Simulation summary

compound, space group, functional, result
SnGe2O6, C2/c, r2SCAN, dNN(Ge–O) 1.72 angstrom; dNN(Sn–O) 1.98 angstrom
CuNiV4O12, C2, r2SCAN+U, dNN(V–O) 1.64 angstrom; dNN(Cu–O) 1.95 angstrom; dNN(Ni–O) 1.98 angstrom
Mg4PtZn, F-43m, r2SCAN, dNN(Mg–Pt) 2.63 angstrom; minimum Zn–Zn interatomic distance 2.77 angstrom; dNN(Mg–Zn) 2.79 angstrom
Ba3Au4Sb4, C2/m, r2SCAN+rVV10, dNN(Au–Sb) 2.70 angstrom; dNN(Ba–Au) 3.33 angstrom
TiTa2Sn, Cmcm, r2SCAN, minimum Ta–Ta interatomic distance 2.80 angstrom; dNN(Ti–Sn) 2.82 angstrom
K3Y2AcO6, C2/m, r2SCAN, dNN(Y–O) 2.29 angstrom; dNN(Ac–O) 2.49 angstrom; dNN(K–O) 2.67 angstrom
Ba12V4O19, C2/m, r2SCAN+U, dNN(V–O) 1.81 angstrom; dNN(Ba–O) 2.57 angstrom
Cs2SnSb, Pmc21, r2SCAN+rVV10, dNN(Sn–Sb) 2.95 angstrom; dNN(Cs–Sb) 3.77 angstrom
ZrTi2S, Cmcm, r2SCAN, dNN(Ti–S) 2.50 angstrom; dNN(Zr–S) 2.71 angstrom
Na2CoS2, Ibam, r2SCAN, dNN(Co–S) 2.30 angstrom; dNN(Na–S) 2.79 angstrom
Sr2Ca7Mg2, C2/m, r2SCAN, dNN(Ca–Mg) 3.39 angstrom; dNN(Sr–Mg) 3.72 angstrom; minimum Ca–Ca interatomic distance 3.80 angstrom
La2Cu2Ga3, Cmcm, r2SCAN, minimum Ga–Ga interatomic distance 2.48 angstrom; minimum Cu–Cu interatomic distance 2.53 angstrom; dNN(Cu–Ga) 2.55 angstrom; dNN(La–Ga) 3.07 angstrom
NaZn(BH4)3, P21/c, r2SCAN, dNN(B–H) 1.20 angstrom; dNN(Zn–H) 1.81 angstrom; dNN(Na–H) 2.34 angstrom
NaTl2HoI6, R3, r2SCAN+rVV10, dNN(Ho–I) 2.99 angstrom; dNN(Na–I) 3.11 angstrom; dNN(Tl–I) 3.47 angstrom
Rb2HgPb, Cmcm, r2SCAN, dNN(Hg–Pb) 2.86 angstrom; dNN(Rb–Hg) 3.90 angstrom
RbCuCrTe2S, P21/m, r2SCAN+rVV10, dNN(Cr–S) 2.38 angstrom; dNN(Cu–Te) 2.55 angstrom; dNN(Rb–S) 3.28 angstrom
La2Mg16Ag, R3m, r2SCAN, dNN(Mg–Ag) 2.90 angstrom; minimum Mg–Mg interatomic distance 2.95 angstrom; dNN(La–Ag) 3.46 angstrom; dNN(La–Mg) 3.62 angstrom
Ti3Ni2Pd2As4, Pm, r2SCAN, dNN(Ni–As) 2.34 angstrom; dNN(Pd–As) 2.44 angstrom; dNN(Ti–As) 2.49 angstrom
HfCo2Ir, P4/mmm, r2SCAN, minimum Co–Co interatomic distance 2.65 angstrom; dNN(Hf–Ir) 2.65 angstrom
Sc5MgPd6, Immm, r2SCAN, dNN(Sc–Pd) 2.81 angstrom; dNN(Mg–Pd) 2.87 angstrom
MgZrAgZn, F-43m, r2SCAN, dNN(Mg–Ag) 2.87 angstrom; dNN(Mg–Zn) 2.87 angstrom; dNN(Zr–Ag) 2.87 angstrom
YbH2, Fm-3m, r2SCAN, dNN(Yb–H) 2.26 angstrom
EuPd2(SO4)4, C2/m, r2SCAN, dNN(S–O) 1.45 angstrom; dNN(Pd–O) 1.98 angstrom; dNN(Eu–O) 2.44 angstrom
Ba3GeO, Imma, r2SCAN+rVV10, dNN(Ba–O) 2.70 angstrom; dNN(Ba–Ge) 3.26 angstrom
Cs3Rb3CdI8, R-3m, r2SCAN+rVV10, dNN(Cd–I) 3.05 angstrom; dNN(Rb–I) 3.61 angstrom; dNN(Cs–I) 3.77 angstrom
MnCo6P4, P-6m2, r2SCAN, dNN(Co–P) 2.15 angstrom; dNN(Mn–P) 2.65 angstrom
GdFeCl, P-3m1, r2SCAN+rVV10, minimum Fe–Fe interatomic distance 2.23 angstrom; dNN(Gd–Cl) 2.81 angstrom
LaAuS2, Pbcm, r2SCAN, dNN(Au–S) 2.36 angstrom; dNN(La–S) 2.94 angstrom
Pa2CrCo3P4, P-4m2, r2SCAN, dNN(Co–P) 2.21 angstrom; dNN(Cr–P) 2.31 angstrom; dNN(Pa–Cr) 2.95 angstrom
Ba5Ni, Cm, r2SCAN, dNN(Ba–Ni) 3.03 angstrom; minimum Ba–Ba interatomic distance 3.92 angstrom
CaLaPdZn, Amm2, r2SCAN, dNN(Pd–Zn) 2.72 angstrom; dNN(La–Pd) 3.07 angstrom; dNN(Ca–Zn) 3.09 angstrom
Dy4GaSbS9, Aea2, r2SCAN, dNN(Ga–S) 2.27 angstrom; dNN(Sb–S) 2.45 angstrom; dNN(Dy–S) 2.68 angstrom